{"formula": "PO₂", "sg": "C2, #5", "xc": "rVV10", "conventional cell volume (Z = 8) [Å³]": 376.8}